Crystal, Symmetry, Functional, Result
orthorhombic P2O5(100) on an orthorhombic BaTiO3(010) substrate, -, r2SCAN+rVV10 with HSE06 band edges, band offset VBM(P2O5) − VBM(BaTiO3) -1.94 eV; band offset CBM(P2O5) − CBM(BaTiO3) 2.15 eV
Fr2HgSe2, Pbam, r2SCAN+rVV10, convex hull distance ΔE_hull 0.0 meV/atom; theoretical density 6.38 g/cm3; ΔE_f with SOC -1.004 eV/atom
orthorhombic Zr2PtZn, Amm2, DFT (r2SCAN), bare conduction-electron plasma energy E_p 3.77 eV; smallest eigenvalue of the unscreened plasma frequency tensor 3.18 eV; lowest plasmon excitation energy 14.16 eV; −Re(ε)/Im(ε) at a wavelength of 633 nm 0.22; solar absorptance of an opaque sample 42 %; T_vis of a 10 nm film 27 %
monoclinic TiRhCu, C2/c, hybrid DFT (HSE06), lowest optical-branch frequency at the BZ center (negative for an imaginary mode) 65.49 cm-1
orthorhombic BaSrSi2, Pmc2_1, DFT (r2SCAN), average interband ε₂ between 800 and 2500 nm 11
tetragonal Mn4NbGa3, I4/mmm, DFT (r2SCAN), theoretical density 7.411 g/cm3; average distance from each atom to its closest neighbor 2.631 angstrom; unit-cell edge length a 4.357 angstrom; c 12.32 angstrom; average distance from the Mn site to its 14 nearest neighbors 2.845 angstrom
Rb6I5Br, C2/m, r2SCAN+rVV10, d_NN(Rb–Br) 3.50 angstrom; d_NN(Rb–I) 3.61 angstrom
orthorhombic LaZnP, Cmcm, r2SCAN+SOC, "near-Fermi-level density of states (DOS, window half-width ≈ 0.4 eV) 0.369 states/eV per atom"